First-principles data

| compound | space group | functional | result |
|---|---|---|---|
| CaGaO2Cl | C2/m | r2SCAN+rVV10 | conventional cell volume (20 atoms) 316.4 Å³ |
| K5Au4Se8Cl | P4/m, no. 83 | r²SCAN | conventional cell volume (18 atoms) 507.2 Å³ |
| W2SeSO8 | Cm, no. 8 | PBEsol | conventional cell volume 315.4 Å³; number of formula units Z 2 |
| BaSi2 | I4_1/amd, no. 141 | PET-MAD-S 1.6 (machine-learned potential) | conventional cell volume (Z = 4) 310.6 Å³ |
| CoPtCu10 | C2/m, no. 12 | HSE06 | conventional cell volume 296.6 Å³; number of atoms in the cell 24 |
| Ni3Sn4 | C2/m, no. 12 | LDA | conventional cell volume 236.9 Å³; number of formula units Z 2; volume per atom 16.92 Å³ |
| MgZn5S2Se2Te2 | P1, no. 1 | PET-MAD-S 1.6 (machine-learned potential) | conventional cell volume (Z = 1) 287.9 Å³ |
| CaCr3O4 | Pm-3n, no. 223 | r2SCAN+U | conventional cell volume 182.7 Å³; number of atoms in the cell 16 |
| Ga4As3P | Cm, no. 8 | r²SCAN | conventional cell volume 353.4 Å³; number of formula units Z 2 |
| Y2Pd6B | R-3m, no. 166 | r²SCAN | conventional cell volume (hexagonal axes) 436.9 Å³; number of formula units Z 3 |
| MgPd4P2 | Cmmm, no. 65 | r²SCAN | conventional cell volume (Z = 2) 216.6 Å³ |
| Na2YTe2F | Cmmm, no. 65 | PW91 | conventional cell volume (12 atoms) 345.2 Å³; volume per atom 28.77 Å³ |
| 1T-HfSe2 | P-3m1 | LDA | conventional cell volume 69.35 Å³; number of atoms in the cell 3 |
| LaNiIr4 | P-6m2, no. 187 | r²SCAN | conventional cell volume (6 atoms) 102.4 Å³ |
| ordered Mg0.5Zn0.5O | Pmn2_1, no. 31 | PBEsol | conventional cell volume (16 atoms) 191.0 Å³; volume per atom 11.94 Å³ |
| MnNiSi | Cm, no. 8 | PBEsol | conventional cell volume 130.3 Å³; number of formula units Z 4 |